{"compound": "orthorhombic Be2CdSe3", "space_group": "Fdd2, #43", "system": "Be vacancy, 8a (0, 0, 0.5)", "method": "r2SCAN with HSE06 band edges", "remark": "further charges may be stable", "unpaired electrons (charge -1)": 1, "unpaired electrons (charge -2)": 0.00}